Crystal & Space group & Theory & Remark & Result \\
\hline
Y3Zn2Al & P-3m1 & r²SCAN & - & total magnetic moment per formula unit 0.00 μB \\
cubic H6LaLi2Na & Fm-3m, cubic & PBE & - & magnetic moment 0.00 μB/formula unit \\
Ge2V2Te5 & P-3m1 & r²SCAN & another spin order may be lower & net moment per formula unit 4.18 μB \\
Cu3P & P63/mmc & r²SCAN & - & total magnetic moment per formula unit 0.00 μ_B \\